We ran r²SCAN+U on PtNi2O4 (Cmmm) (temperature: 300) (remark: without scattering by spins) and found that its maximum directional κL at 300 K from the r2SCAN+U phonon Boltzmann transport equation is 31.73 W/(m K), its r2SCAN+U BTE mean phonon thermal conductivity at 300 K neglecting phonon-isotope scattering is 18.46 W/(m K), its a-axis lattice thermal conductivity κ_lat at 300 K (r2SCAN+U, phonon BTE) is 11.59 W/(m K), its lattice contribution to the thermal conductivity along b at 300 K (Peierls–Boltzmann equation, r2SCAN with a Hubbard U correction) is 11.20 W/(m K) and its lattice thermal conductivity along the c axis at 300 K (BTE, r2SCAN+U) is 31.73 W/(m K).
When V2Mg3O8 (Cmce) is calculated with r²SCAN+U+rVV10, the maximum directional κL at 300 K from the r2SCAN+U phonon Boltzmann transport equation is 11.65 W/(m K).